Simulation summary

SrCaVMoO6 (P21), wavelength: 633, thickness: 10 by DFT (r2SCAN) → a* 35, b* value 14, C*_ab 38, planar-surface α_s 56 %, luminous transmittance in daylight (10 nm film) 89 %, hyperbolic bandwidth 0.33 eV